Computed values

GaN2Y (P3m1) by PBE0 => computed minimum direct band gap 2.962 eV
C14H14N4O4 (P-1), (100) plane strained biaxially by +1.5% by r2SCAN meta-GGA => computed minimum direct band gap 1.970 eV